| Formula | Symmetry | Case | Functional | Remark | Result |
|---|---|---|---|---|---|
| Fe₃Al₂Si₄(010) [Cmcm]/SrV₂O₆(001) [Pnma] interface | - | - | r2SCAN+rVV10 | this method failed a lab check: work of separation | W_sep 2.08 J/m^2 |
| BaLaCuSe₃ | Pnma, #62 | T = 300 K | r2SCAN+rVV10 | - | κ_L along a 1.2 W m-1 K-1; κ_L along b 2.2 W m-1 K-1; phonon thermal conductivity parallel to c 1.0 W m-1 K-1 |
| LuYO₃ | C2, #5 | - | r²SCAN | signs depend on the cell's orientation | piezoelectric tensor component e34 -0.01 C m⁻²; piezoelectric tensor component e36 0.00 C m⁻² |
| K₂SrPbO₄ | P2/m, #10 | - | HSE | - | calculated band gap E_g 2.4 eV |
| HfTeO₅ | Cc, #9 | - | HSE | - | calculated band gap E_g 3.1 eV |
| Y₂Ga₇(101̄0) surface | P3̄m1, #164 | - | r²SCAN | - | E_vac − E_F 4.2 eV |
| Na2CdOF2 | I4/mmm | - | r²SCAN | - | r2SCAN electronic dielectric constant 2.95 |
| CdFe(SO4)2 | C2/m | - | r2SCAN+U shifted to the HSE06 gap | - | photon energy at which the direct absorption coefficient reaches 1 μm⁻¹ 5.42 eV; calculated absorption onset relative to the band gap 1.68 eV; photon energy at which the direct absorption coefficient reaches 10 μm⁻¹ 6.11 eV; direct optical absorption coefficient α at λ = 589 nm 0.00 per μm; ideal PCE at 0.5 μm absorber thickness (direct transitions only) 0.0 % |